{"compound": "Ni2VPb", "space_group": "I4/mmm, #139", "method": "r²SCAN", "unit cell volume (16 atoms) [Å³]": 270.9}
{"compound": "SrLaSi4", "space_group": "I-4m2, #119", "method": "MACE-MPA-0 (machine-learned potential)", "unit cell volume (Z = 2) [Å³]": 264.4, "volume per atom [Å³]": 22.03}